[DFT-r2SCAN] ordered Mg₀.₂₅Cd₀.₂₅Zn₀.₅S in I-42m: cell volume V (16 atoms) = 346.6 Å³, volume per atom = 21.66 Å³
[PET-OMAD-S (machine-learned potential)] Nb-W-Mo compound Nb₂WMo₂ in R-3m: cell volume V (hexagonal axes) = 243.3 Å³, number of atoms in the cell = 15